Cd3HgTe4 [P-43m] was studied in r2SCAN+rVV10, where its specific heat at 300 K equals 0.186 J/(g K).
ScCu2O4 [I41/a] was studied in DFT-r2SCAN, where its specific heat at 300 K equals 0.571 J/(g K).